Computed values

Calculations on Mg3HfIr4 in Im-3m with r²SCAN yield an atomic volume of 15 A^3/atom.
With HSE06, we obtain for Mg4SnSiO8 in P3m1 an atomic volume of 11 A^3/atom.
With r²SCAN, we obtain for Ti2Ru3AgAl2 in I-4m2 an atomic volume of 14 A^3/atom.
With GGA-PBEsol, we obtain for CuAuAgIn2 in P3m1 an atomic volume of 19 A^3/atom.
Calculations on ReFeNi2 in P-1 with r²SCAN yield an atomic volume of 12 A^3/atom.
With r²SCAN, we obtain for Ca2Ag3Sn2 in C2/m an atomic volume of 24 A^3/atom.
Calculations on SrMgSe2 in R-3m ((0001) biaxial strain, ε = +1.5%) with GGA-PBEsol yield an atomic volume of 25 A^3/atom.
Calculations on Y3AlSi2 in Pnma with r²SCAN yield an atomic volume of 23 A^3/atom.